DFT results

Within PBEsol, Fe3Pd4 [R3] (remark: another spin order may be lower) is found to have a net moment of 10.16 μB/formula unit.

Within r2SCAN, K2BeO2 [P21/c] is found to have a net moment of 0.00 μB/formula unit.

Within HSE06, Cd2O(CO3) [Pnma] is found to have a net moment of 0.00 μB/formula unit.

CeAgCuGe2 [I-4m2] was studied in PBE+D3 (remark: another spin order may be lower), where its net moment equals 1.02 μB/formula unit.

CsLa2Br4Cl [I4/mcm] was studied in HSE06+D3, where its net moment equals 0.00 μB/formula unit.

Within r2SCAN, Ba4GaSn3 [Pmm2] is found to have a net moment of 0.50 μB/formula unit.

Fe3GaO6 [P-1] was studied in r2SCAN+U, where its net moment equals 0.00 μB/formula unit.

Within rSCAN, Co2NCl [P3m1] (remark: another spin order may be lower) is found to have a net moment of 3.20 μB/formula unit.

PdCo2PtGe2 [Amm2] was studied in HSE12s, where its net moment equals 0.00 μB/formula unit.

Within HSE06, hafnium tungstate [P-3m1] is found to have a net moment of 0.00 μB/formula unit.

Within rev-vdW-DF2, CaFeCO2 [P4/mmm] (remark: another spin order may be lower) is found to have a net moment of 1.51 μB/formula unit.

PtCo3Ag3Cu [P-4m2] was studied in PBEsol (remark: another spin order may be lower), where its net moment equals 5.38 μB/formula unit.